First-principles data

With r2SCAN+rVV10, we obtain for CuNiFeS4 [Imma] a total magnetic moment per formula unit of 1.41 μB.

Calculations on intermetallic LiRhIn2 [Fm-3m, no. 225] with r2SCAN yield a total magnetic moment per formula unit of 0.00 μB.

With r2SCAN, we obtain for CsCl-type ZnRh a total magnetic moment per formula unit of 0.00 μB.

With r2SCAN+rVV10, we obtain for Rh4Zn3As (rhodium zinc arsenide) [Im-3m, no. 229] a total magnetic moment per formula unit of 0.00 μB.

Calculations on MgCuGa2 [Pnma] with r2SCAN yield a total magnetic moment per formula unit of 0.00 μB.

Calculations on FeSe (iron selenide) [F-43m, no. 216] with MS2 (remark: not the ground state) yield a total magnetic moment per formula unit of 3.12 μB.

With LAK, we obtain for LaFeAl2O6 (lanthanum iron aluminum oxide) [P4/mmm, no. 123] (remark: not the ground state) a total magnetic moment per formula unit of 5.0 μB.

Calculations on Mn12NiCl24F2 [P-3, no. 147] with r2SCAN+U yield a total magnetic moment per formula unit of 58.00 μB.

With r2SCAN, we obtain for intermetallic Li2Ca2Cu3Zn12 [R-3m, no. 166] a total magnetic moment per formula unit of 0.00 μB.

Calculations on Sn3Br4F8 [P21/c] with rev-vdW-DF2 yield a total magnetic moment per formula unit of 0.00 μB.

Calculations on Ga2ZnGeP4 [I-42m, no. 121] with r2SCAN+rVV10 yield a total magnetic moment per formula unit of 0.00 μB.

Calculations on Pt6Cu5As (platinum copper arsenide) [Immm, no. 71] with r2SCAN yield a total magnetic moment per formula unit of 0.00 μB.

With PBE, we obtain for Cr2TeO6 [P42/mnm, no. 136] (remark: not the ground state) a total magnetic moment per formula unit of 5.98 μB.

With PBE, we obtain for LiSrVS4 (lithium strontium vanadium sulfide) [I-4, no. 82] a total magnetic moment per formula unit of 0.00 μB.

With PBE, we obtain for SrCaVO4 (strontium calcium vanadium oxide) [I4mm, no. 107] (remark: other calculations of this phase find no net moment) a total magnetic moment per formula unit of 0.82 μB.

With PBEsol, we obtain for intermetallic Sc4Mn5RuSn2 [C2/m, no. 12] (remark: another spin order may be lower) a total magnetic moment per formula unit of 9.08 μB.

Calculations on Ba2Pd2H (barium palladium hydride) [Amm2, no. 38] with r2SCAN yield a total magnetic moment per formula unit of 0.00 μB.

With r2SCAN+rVV10, we obtain for Cs2Hg3Se4 [C222] a total magnetic moment per formula unit of 0.00 μB.

Calculations on Pb3MnBr8 (lead manganese bromide) [C222, no. 21] with r2SCAN+U+rVV10 yield a total magnetic moment per formula unit of 5.00 μB.

Calculations on NaP (sodium phosphide) [P212121, no. 19] with r2SCAN yield a total magnetic moment per formula unit of 0.00 μB.

With r2SCAN+rVV10, we obtain for AlLiSiTe4 [I-4, no. 82] a total magnetic moment per formula unit of 0.00 μB.

With HSE06, we obtain for In2SnS (indium tin sulfide) [I-42d, no. 122] a total magnetic moment per formula unit of 0.00 μB.

Calculations on ScVB3 (scandium vanadium boride) [Cmcm, no. 63] with r2SCAN yield a total magnetic moment per formula unit of 0.00 μB.

With r2SCAN+U, we obtain for Cu23SnO24 [P-1] a total magnetic moment per formula unit of 0.00 μB.

Calculations on Fe2Co4AlGaC2 [I4/mmm] with r2SCAN+rVV10 (remark: another spin order may be lower) yield a total magnetic moment per formula unit of 7.89 μB.

Calculations on intermetallic Sm2ZnAl [Cmmm, no. 65] with MS1 (remark: another spin order may be lower) yield a total magnetic moment per formula unit of 11.87 μB.

Calculations on La2SbSe [P4/mmm, no. 123] with r2SCAN+rVV10 yield a total magnetic moment per formula unit of 0.00 μB.

With r2SCAN, we obtain for LaY2Cu [P4mm] a total magnetic moment per formula unit of 1.59 μB.

With r2SCAN, we obtain for Sc5C2Br9 [P-1, no. 2] a total magnetic moment per formula unit of 0.00 μB.

With r2SCAN, we obtain for alpha-BeCl2 a total magnetic moment per formula unit of 0.00 μB.

Calculations on Mn3GaGe4 (manganese gallium germanide) [P-4n2, no. 118] with r2SCAN (remark: the magnetic order is undecided) yield a total magnetic moment per formula unit of 0.2 μB.

Calculations on Ba4O7 [C2/m, no. 12] with HSE06 yield a total magnetic moment per formula unit of 0.00 μB.